Compound, Space group, Functional, Result
In4NPAs2, "P3m1, no. 156", r2SCAN, unit cell volume (Z = 1) 194.9 Å³
intermetallic LiZn, "Pm-3m, no. 221", SevenNet-0 (machine-learned potential), cell volume 30.25 Å³; number of atoms in the cell 2; volume per atom 15.13 Å³
Fe2Pt3Cu2, C2/m, PBEsol, volume of the unit cell (14 atoms) 184.0 Å³
thorium chloride ThCl4, "I4_1/a, no. 88", r²SCAN+rVV10, unit cell volume 527.8 Å³; number of atoms in the cell 20
Pr7CoNi28Ru6, P-6, r2SCAN, unit cell volume 612.8 Å³; number of atoms in the cell 42; volume per atom 14.59 Å³
TlSbSiO6, "P-31c, no. 163", r2SCAN, cell volume 203.9 Å³; number of formula units Z 2
intermetallic MgRhPdZn, "F-43m, no. 216", r2SCAN, volume of the conventional unit cell 227.0 Å³; number of atoms in the cell 16
In4SbP3, "P-43m, no. 215", PBEsol+D3(BJ)-ATM, unit cell volume 214.2 Å³; number of formula units Z 1
vanadium gallium germanide V2GaGe, "P6_3/mmc, no. 194", r2SCAN, cell volume V (Z = 2) 124.8 Å³
Pb7Ti16O46(CO2), C2/m, B3LYP, volume of the unit cell 1790 Å³; number of atoms in the cell 144; volume per atom 12.43 Å³
Be4Mg2SeTe5, "Cm, no. 8", PET-MAD-S 1.6 (machine-learned potential), cell volume V 600.4 Å³; number of formula units Z 2
calcium magnesium boride CaMgB8, "Pmn2_1, no. 31", PBE, unit cell volume 188.5 Å³; number of formula units Z 2
C4O6, P21/c, r²SCAN+D3(BJ), volume of the unit cell (Z = 2) 217.9 Å³
Hf2SbSe6, C2/m, r²SCAN+rVV10, volume of the unit cell 474.1 Å³; number of formula units Z 2
Hf6MnInBi, P-6, MACE-MPA-0 (machine-learned potential), cell volume V 191.8 Å³; number of atoms in the cell 9
NaICl6, "R-3, no. 148", r2SCAN, unit-cell volume (hexagonal axes) 672.6 Å³; number of formula units Z 3; volume per atom 28.03 Å³
trigonal SrGe2, -, PBEsol, volume of the conventional unit cell (3 atoms) 74.22 Å³
WMoGeSi3, "Amm2, no. 38", HSE06, conventional cell volume 164.3 Å³; number of formula units Z 2
BaAl2ZrO6, I-42m, PBEsol, volume of the conventional unit cell (20 atoms) 214.3 Å³; volume per atom 10.72 Å³
La2Y2N3F3, Pm, PBE, volume of the unit cell 172.9 Å³; number of formula units Z 1
S, "P2_1/c, no. 14", PET-OMat-S+D3(BJ) (machine-learned potential), cell volume 648.2 Å³; number of atoms in the cell 28
lanthanum scandium gallium oxide La3Sc2Ga3O12, "Ia-3d, no. 230", PBEsol, cell volume (160 atoms) 2096 Å³
Al5P3As2, "R3m, no. 160", PBEsol, unit cell volume (hexagonal axes) 642.4 Å³; number of formula units Z 3
MoWO5, Amm2, PBE, cell volume (Z = 2) 188.0 Å³